| compound | space group | method | remark | result |
|---|---|---|---|---|
| Mg2Zn3SeTe4 | R3m, no. 160 | DFT (PBE) | - | conventional cell volume (hexagonal axes) 904.3 Å³; number of formula units Z 3; volume per atom 30.14 Å³ |
| Cu3AgPO2 | P1, no. 1 | r2SCAN+rVV10 | - | conventional cell volume (Z = 9) 828.5 Å³; volume per atom 13.15 Å³ |
| Co2MnAl | Fm-3m | r2SCAN meta-GGA | - | conventional cell volume 181.4 Å³; number of atoms in the cell 16 |
| In2GeTe4 | P-3m1, no. 164 | r2SCAN+rVV10 | - | conventional cell volume (Z = 1) 241.1 Å³ |
| Si2Te3 | R-3, no. 148 | rev-vdW-DF2 | - | conventional cell volume (hexagonal axes) 3869 Å³; number of atoms in the cell 120 |
| Cs3Ag2SrBr9 | P-3m1, no. 164 | r2SCAN+rVV10 | - | conventional cell volume 511.8 Å³; number of formula units Z 1; volume per atom 34.12 Å³ |
| CsH2PO4 | P21 | r2SCAN+rVV10 | - | conventional cell volume 225.3 Å³; number of atoms in the cell 16 |
| B2 ScIr | - | r2SCAN meta-GGA | - | conventional cell volume (Z = 1) 33.12 Å³; volume per atom 16.56 Å³ |
| antiperovskite Sr3SnO | Pm-3m | PBE+D3(BJ) | - | conventional cell volume 134.6 Å³; number of formula units Z 1 |
| MgTa5Ru6 | Immm, no. 71 | r2SCAN meta-GGA | - | conventional cell volume 371.8 Å³; number of atoms in the cell 24 |
| CsNa2TaTeSe3 | Cm, no. 8 | SevenNet-0+D3(BJ) (machine-learned potential) | doubtful: it relaxed to a cell whose proportions differ from the given one's by over 8% | conventional cell volume (Z = 2) 497.8 Å³; volume per atom 31.12 Å³ |
| La4Si3GeO14 | Pm, no. 6 | DFT (PBEsol) | - | conventional cell volume 327.1 Å³; number of formula units Z 1; volume per atom 14.87 Å³ |